First-principles data

With r2SCAN+rVV10, we obtain for a film of Pt (111) (Fm-3m) on ZnPdF6 (01-12) (R-3) a minimum interfacial distance of 2.12 Å and a dipole potential step across the interface of -2.06 eV.
Calculations on a film of CeO2 (110) (Fm-3m) on Cu3NbS4 (110) (P-43m) with r2SCAN+rVV10 yield a minimum interfacial distance of 1.88 Å.
Calculations on Fm-3m VN(100) on Cmcm AgCuS(010) with r2SCAN+rVV10 yield a minimum interfacial distance of 2.45 Å and a dipole potential step across the interface of -1.32 eV.
With r2SCAN+rVV10, we obtain for P-3m1 Sb2Te(0001) on Cmc21 Ag5SbS4(110) a minimum interfacial distance of 2.94 Å and a dipole potential step across the interface of -0.47 eV.
Calculations on a film of CdSe (0001)A (P63mc) on BaMg2P2 (0001) (P-3m1) with r2SCAN+rVV10 yield a minimum interfacial distance of 2.56 Å.
With r2SCAN+rVV10, we obtain for a film of TiN (100) (Fm-3m) on TbNiSb (100) (F-43m) a minimum interfacial distance of 1.86 Å and a dipole potential step across the interface of -0.807 eV.
With r2SCAN+rVV10, we obtain for Fd-3m LuRh2(110) on R-3m LaSb5O12(10-14) a minimum interfacial distance of 2.01 Å.
With r2SCAN+rVV10, we obtain for a film of Ni2In3 (10-10) (P-3m1) on BaAu2O4 (110) (I41/a) a minimum interfacial distance of 2.07 Å and a dipole potential step across the interface of -0.47 eV.
With r2SCAN+rVV10, we obtain for a film of LaRh (010) (Cmcm) on Al2O3 (0001) (R-3c) a minimum interfacial distance of 2.47 Å and a dipole potential step across the interface of -0.04 eV.
Calculations on a film of SiO2 (01-11) (P3221) on La2SiO5 (010) (P21/c) with r2SCAN+rVV10 yield a minimum interfacial distance of 1.67 Å.
With r2SCAN+rVV10, we obtain for a film of HfO2 (100) (P42/nmc) on Cu2ZnSnS4 (100) (I-4) a minimum interfacial distance of 1.69 Å.
Calculations on a film of NbP (001) (I41md) on Ga2AsP (100) (P-4m2) [zincblende (110)] with r2SCAN+rVV10 yield a minimum interfacial distance of 2.51 Å.
With r2SCAN+rVV10, we obtain for a film of NiSi2 (111) (Fm-3m) on NaH (100) (Fm-3m) a minimum interfacial distance of 1.62 Å and a dipole potential step across the interface of 3.27 eV.
With r2SCAN+rVV10, we obtain for a film of Nb (110) (Im-3m) on AlSb (110) (F-43m) a minimum interfacial distance of 2.68 Å and a dipole potential step across the interface of 0.288 eV.
With r2SCAN+rVV10, we obtain for Fm-3m TiN(100) on I-42d SiO2(001) a minimum interfacial distance of 1.83 Å and a dipole potential step across the interface of -6.29 eV.
With r2SCAN+rVV10, we obtain for a film of Ti3O (0001) (P-31c) on InSe (0001) (R3m) a minimum interfacial distance of 2.45 Å and a dipole potential step across the interface of -0.654 eV.